DFT results

crystal & space group & case & method & result \\
\hline
Fe$_2$Pd$_3$Au & P4/mmm & ferromagnetic configuration & OFR2 & magnetization M 1.16 μB/atom \\
YRh$_4$ZnIn$_2$ & P4/mmm & (001) facet, top layer a half-occupied layer of ZnIn, then 2 Rh & DFT (r2SCAN) & displacement of surface zinc atoms away from the middle of the slab -0.38 Å; displacement of surface indium atoms away from the middle of the slab 0.01 Å \\